eta-Hf3N2 [R-3m] by r2SCAN → ρ 13.50 g cm⁻³, average nearest-neighbour interatomic distance 2.268 angstrom, a 3.209 angstrom, cell parameter along the c axis 23.31 angstrom, average first-shell bond length around the Hf site 2.273 angstrom [measured: a = 3.206, c = 23.26 Å (ε, X-ray powder diffraction)]